Calculated properties

Compound & Space group & Theory & Result \\
\hline
Ag8Au2Zn & #12 & DFT-r2SCAN & unscreened plasma energy of free electrons 7.78 eV; least unscreened plasma energy over polarisations 7.57 eV; plasmonic quality −ε1/ε2 at 633 nm 7.6; sunlight absorbed by an opaque piece 11 %; daylight through a 10 nm film 56 %; width of hyperbolic range 0.00 eV \\
C2CrY & #194 & DFT-r2SCAN & unscreened plasma energy of free electrons 3.06 eV; lowest plasmon 10.27 eV; sunlight absorbed by an opaque piece 53 %; daylight through a 10 nm film 33 %; mean interband ε2 from 800 to 2500 nm 21 \\
URu6P4 & P-6m2 & DFT-r2SCAN & unscreened plasma energy of free electrons 2.31 eV; least unscreened plasma energy over polarisations 1.90 eV; lowest plasmon 20.19 eV; sunlight absorbed by an opaque piece 45 %; daylight through a 10 nm film 19 %; width of hyperbolic range 0.00 eV \\
SrPdAgAs2 & P4/nmm & DFT-r2SCAN & unscreened plasma energy of free electrons 3.68 eV; least unscreened plasma energy over polarisations 2.49 eV; lowest plasmon 12.43 eV; plasmonic quality −ε1/ε2 at 633 nm 0.55; sunlight absorbed by an opaque piece 46 %; daylight through a 10 nm film 57 % \\
IrSeTe & #156 & r²SCAN+rVV10 & unscreened plasma energy of free electrons 4.70 eV; least unscreened plasma energy over polarisations 3.74 eV; lowest plasmon 9.27 eV; sunlight absorbed by an opaque piece 47 %; daylight through a 10 nm film 38 %; width of hyperbolic range 0.00 eV \\
RhZn2Zr3 & #123 & DFT-r2SCAN & unscreened plasma energy of free electrons 3.43 eV; least unscreened plasma energy over polarisations 2.79 eV; lowest plasmon 15.09 eV; plasmonic quality −ε1/ε2 at 633 nm 0.27; sunlight absorbed by an opaque piece 41 %; daylight through a 10 nm film 25 % \\
SeTe & #139 & r²SCAN+rVV10 & unscreened plasma energy of free electrons 9.01 eV; least unscreened plasma energy over polarisations 1.63 eV; lowest plasmon 6.15 eV; plasmonic quality −ε1/ε2 at 633 nm 2.2; sunlight absorbed by an opaque piece 12 %; daylight through a 10 nm film 18 % \\
Au2GeMgSr & #44 & DFT-r2SCAN & unscreened plasma energy of free electrons 5.15 eV; least unscreened plasma energy over polarisations 3.57 eV; lowest plasmon 12.20 eV; plasmonic quality −ε1/ε2 at 633 nm 0.28; sunlight absorbed by an opaque piece 41 % \\